rhombohedral ScCr<sub>2</sub>HfS<sub>6</sub> [R3, no. 146] by DFT-r2SCAN → abs(C<sub>Q</sub>) for Hf 41.2 MHz, frequency of the uppermost Hf NQR line 8.82 MHz
hexagonal KMo<sub>3</sub>Se<sub>3</sub> [P6<sub>3</sub>/m, no. 176] by DFT-r2SCAN → abs(C<sub>Q</sub>) for Mo 3.47 MHz, frequency of the uppermost Mo NQR line 0.962 MHz, main component V<sub>zz</sub> of the EFG tensor at Se -9.16 ×10²¹ V/m², Se-site field-gradient asymmetry parameter 0.61